We ran r2SCAN+rVV10 on YScSbSe (space group #160) and found that its cell volume V (hexagonal axes) is 297.2 Å³, its number of formula units Z is 3 and its volume per atom is 24.77 Å³.
When Sr₂Cu₂MgO₂S₂ (space group #139) is calculated with AM05, the cell volume V is 276.3 Å³, the number of atoms in the cell is 18 and the volume per atom is 15.35 Å³.
We ran DFT-LDA on BaCuSeF (space group #129) and found that its cell volume V is 152.5 Å³ and its number of atoms in the cell is 8.
When MoPt2-type WPt₂ is calculated with r2SCAN meta-GGA, the cell volume V (Z = 2) is 90.90 Å³ and the volume per atom is 15.15 Å³.
When HfTa₃Fe₈ (space group #160) is calculated with r2SCAN meta-GGA, the cell volume V (hexagonal axes) is 491.8 Å³ and the number of atoms in the cell is 36.
We ran HSE06 hybrid DFT on K₂HgO₂ (space group #139) and found that its cell volume V is 218.1 Å³ and its number of atoms in the cell is 10.
We ran r2SCAN meta-GGA on La₂CrPt₃As₄ (space group #115) and found that its cell volume V (Z = 1) is 198.8 Å³ and its volume per atom is 19.88 Å³.
We ran BEEF-vdW on LaSc3 (space group Cmmm) and found that its cell volume V is 216.6 Å³ and its number of atoms in the cell is 8.
When ordered Sc₀.₅In₀.₅N (space group #166) is calculated with r2SCAN meta-GGA, the cell volume V (hexagonal axes) is 144.9 Å³ and the number of atoms in the cell is 12.
We ran MACE-MPA-0 (machine-learned potential) on Zn₂La₃YO₈ (space group #38) and found that its cell volume V (28 atoms) is 384.6 Å³.
When Ba₂LaTaO₆ (space group #148) is calculated with MACE-MPA-0 (machine-learned potential), the cell volume V (hexagonal axes, Z = 3) is 498.5 Å³ and the volume per atom is 16.62 Å³.
When In₂Ga₃AlAsP₅ (space group #1) is calculated with DFT-LDA, the cell volume V (12 atoms) is 261.0 Å³ and the volume per atom is 21.75 Å³.
When Sr₃MoO₆ (space group #14) is calculated with r2SCAN meta-GGA, the cell volume V is 869.4 Å³, the number of atoms in the cell is 60 and the volume per atom is 14.49 Å³.
When SrCa₂PbTe₂Se₂ (space group #10) is calculated with r2SCAN meta-GGA, the cell volume V (Z = 1) is 252.5 Å³.
When ordered In₁.₅Al₀.₅Se₃ (space group #146) is calculated with r2SCAN+SOC, the cell volume V (hexagonal axes) is 732.6 Å³, the number of atoms in the cell is 30 and the volume per atom is 24.42 Å³.
We ran r2SCAN meta-GGA on CuAl35As36 (space group P-3m1) and found that its cell volume V (72 atoms) is 1299 Å³.
When ScPdAg (space group #42) is calculated with r2SCAN-L, the cell volume V is 215.3 Å³ and the number of atoms in the cell is 12.
When Hf2N2O (space group C2/c) is calculated with r2SCAN meta-GGA, the cell volume V (20 atoms) is 247.4 Å³.
When Hg2ZnCd7S4Se6 (space group Cm) is calculated with PET-OMAD-S (machine-learned potential), the cell volume V is 1050 Å³ and the number of formula units Z is 2.
We ran r2SCAN+D3(BJ) on Hf₂TiSSe₅ (space group #156) and found that its cell volume V (9 atoms) is 213.0 Å³.
When Sc₄Rh₃Ir (space group #229) is calculated with r2SCAN meta-GGA, the cell volume V is 264.8 Å³ and the number of atoms in the cell is 16.
When Co₂Th₃N₅ (space group #71) is calculated with r2SCAN+rVV10, the cell volume V (Z = 2) is 267.6 Å³.
When Sr2AgZn (space group P4/mmm) is calculated with r2SCAN meta-GGA, the cell volume V (Z = 1) is 117.6 Å³.
When ordered V₃W₁.₅Mo₀.₅ (space group #11) is calculated with DFT (PBEsol), the cell volume V is 278.2 Å³ and the number of atoms in the cell is 20.